{"formula": "ZnHfN2", "sg": "P3m1", "xc": "DFT-r2SCAN", "isochoric heat capacity (50 K) [J/(mol K)]": 16.8, "isochoric heat capacity (100 K) [J/(mol K)]": 36.8, "isochoric heat capacity (200 K) [J/(mol K)]": 62.8, "isochoric heat capacity (298 K) [J/(mol K)]": 77.6, "isochoric heat capacity (600 K) [J/(mol K)]": 92.8, "isochoric heat capacity (1000 K) [J/(mol K)]": 97.2}
{"formula": "full-Heusler Co2MnSn", "xc": "DFT-r2SCAN", "isochoric heat capacity (50 K) [J/(mol K)]": 16.8, "isochoric heat capacity (100 K) [J/(mol K)]": 54.0, "isochoric heat capacity (200 K) [J/(mol K)]": 84.0, "isochoric heat capacity (298 K) [J/(mol K)]": 92.4, "isochoric heat capacity (600 K) [J/(mol K)]": 98.0, "isochoric heat capacity (1000 K) [J/(mol K)]": 99.2}